Simulation summary

MACE-MPA-0 (machine-learned potential) run on NiPt3Si8 (Pm-3m) finished: isotropic aggregate V_P = 4.907 km/s, shear sound speed (polycrystalline) = 1.939 km/s, θ_D^el = 261.1 K
GGA-PBEsol run on TiNb2Mo3 intermetallic (Cmmm, #65) finished: isotropic aggregate V_P = 5.931 km/s, shear sound speed (polycrystalline) = 2.899 km/s, θ_D^el = 384.9 K
PET-OMat-S (machine-learned potential) run on ordered In0.375Ga0.625Sb (I-4m2, #119) finished: isotropic aggregate V_P = 3.611 km/s, shear sound speed (polycrystalline) = 2.045 km/s, θ_D^el = 212.3 K
PET-OMAD-S+D3(BJ) (machine-learned potential) run on In2GaP2As (C2, #5) finished: isotropic aggregate V_P = 4.673 km/s, shear sound speed (polycrystalline) = 2.486 km/s, θ_D^el = 288.0 K
GGA-PBEsol run on ordered GdP0.75Sb0.25 (Cmmm, #65) finished: isotropic aggregate V_P = 4.477 km/s, shear sound speed (polycrystalline) = 2.627 km/s, θ_D^el = 299.7 K
PET-OMat-S (machine-learned potential) run on Li2CuAs (F-43m) finished: isotropic aggregate V_P = 4.896 km/s, shear sound speed (polycrystalline) = 2.779 km/s, θ_D^el = 387.9 K
MACE-MPA-0 (machine-learned potential) run on scandium tin telluride Sc4SnTe3 (Pm-3m, #221), cell parameters taken from Sc4GeTe3 finished: isotropic aggregate V_P = 4.588 km/s, shear sound speed (polycrystalline) = 2.591 km/s, θ_D^el = 295.6 K
vdW-DF run on RbAgAu2Se2 (C2/m) (remark: doubtful: it relaxed to a cell whose proportions differ from the given one's by over 8%) finished: isotropic aggregate V_P = 2.103 km/s, shear sound speed (polycrystalline) = 1.149 km/s, θ_D^el = 121.3 K